First-principles data

hexagonal NbRu5 (space group P-62m) was studied in PET-OMAD-S (machine-learned potential), where its stiffness matrix element C44 equals 122.5 GPa, its Poisson's ratio (Voigt–Reuss–Hill average) equals 0.301, its polycrystalline P-wave velocity equals 6.221 km s⁻¹, its isotropic aggregate V_S equals 3.317 km s⁻¹ and its Debye temperature from elastic constants equals 458.3 K.

Within DFT-PBEsol, tetragonal InAlPBi (space group P-4m2) is found to have a stiffness matrix element C44 of 28.05 GPa, a Poisson's ratio (Voigt–Reuss–Hill average) of 0.313, a polycrystalline P-wave velocity of 3.848 km s⁻¹, an isotropic aggregate V_S of 2.006 km s⁻¹ and a Debye temperature from elastic constants of 219.5 K.

Within MACE-MPA-0 (machine-learned potential), rhombohedral Mg2CdZnO4 (space group R3m) is found to have a stiffness matrix element C44 of 59.52 GPa, a Poisson's ratio (Voigt–Reuss–Hill average) of 0.301, a polycrystalline P-wave velocity of 6.549 km s⁻¹, an isotropic aggregate V_S of 3.493 km s⁻¹ and a Debye temperature from elastic constants of 526.5 K.

Sr3Tl (space group P4/mmm) (on the lattice of Sr3Al) was studied in DFT (LDA), where its stiffness matrix element C44 equals 17.87 GPa, its Poisson's ratio (Voigt–Reuss–Hill average) equals 0.312, its polycrystalline P-wave velocity equals 2.929 km s⁻¹, its isotropic aggregate V_S equals 1.531 km s⁻¹ and its Debye temperature from elastic constants equals 152.4 K.

Ru2Ni (space group P-62m) was studied in MACE-MPA-0 (machine-learned potential), where its stiffness matrix element C44 equals 116.4 GPa, its Poisson's ratio (Voigt–Reuss–Hill average) equals 0.301, its polycrystalline P-wave velocity equals 6.374 km s⁻¹, its isotropic aggregate V_S equals 3.403 km s⁻¹ and its Debye temperature from elastic constants equals 481.4 K.

tetragonal GdCoAl5 (space group P4/mmm) was studied in PET-OMat-S (machine-learned potential), where its stiffness matrix element C44 equals 70.07 GPa, its Poisson's ratio (Voigt–Reuss–Hill average) equals 0.176, its polycrystalline P-wave velocity equals 6.346 km s⁻¹, its isotropic aggregate V_S equals 3.977 km s⁻¹ and its Debye temperature from elastic constants equals 502.7 K.

rhombohedral Ni3Sn2Pb (space group R32) was studied in PET-OMat-S (machine-learned potential), where its stiffness matrix element C44 equals 58.79 GPa, its Poisson's ratio (Voigt–Reuss–Hill average) equals 0.345, its polycrystalline P-wave velocity equals 3.909 km s⁻¹, its isotropic aggregate V_S equals 1.900 km s⁻¹ and its Debye temperature from elastic constants equals 242.3 K.

Within PET-OMat-S (machine-learned potential), tetragonal Mn2FeGa (space group P4/mmm) (remark: doubtful: it relaxed to a cell whose proportions differ from the given one's by over 8%) is found to have a stiffness matrix element C44 of 139.0 GPa, a Poisson's ratio (Voigt–Reuss–Hill average) of 0.288, a polycrystalline P-wave velocity of 5.315 km s⁻¹, an isotropic aggregate V_S of 2.901 km s⁻¹ and a Debye temperature from elastic constants of 420.2 K.

trigonal RuNi3Co2 (space group P3m1) was studied in PET-OMat-S (machine-learned potential), where its stiffness matrix element C44 equals 90.76 GPa, its Poisson's ratio (Voigt–Reuss–Hill average) equals 0.282, its polycrystalline P-wave velocity equals 5.920 km s⁻¹, its isotropic aggregate V_S equals 3.260 km s⁻¹ and its Debye temperature from elastic constants equals 479.8 K.

trigonal K2AgCoCl6 (space group P-3m1) was studied in PET-OMat-S (machine-learned potential), where its stiffness matrix element C44 equals 1.38 GPa and its Poisson's ratio (Voigt–Reuss–Hill average) equals 0.335.

Within MACE-MPA-0 (machine-learned potential), tetragonal ZrGeO4 (zirconium germanate) (space group I41/amd) is found to have a stiffness matrix element C44 of 79.38 GPa, a Poisson's ratio (Voigt–Reuss–Hill average) of 0.321, a polycrystalline P-wave velocity of 7.503 km s⁻¹, an isotropic aggregate V_S of 3.854 km s⁻¹ and a Debye temperature from elastic constants of 558.0 K.

rhombohedral Pb5S2Se2Te (space group R3m) was studied in PET-OMat-S (machine-learned potential), where its stiffness matrix element C44 equals 36.52 GPa, its Poisson's ratio (Voigt–Reuss–Hill average) equals 0.282, its polycrystalline P-wave velocity equals 3.135 km s⁻¹, its isotropic aggregate V_S equals 1.727 km s⁻¹ and its Debye temperature from elastic constants equals 184.8 K.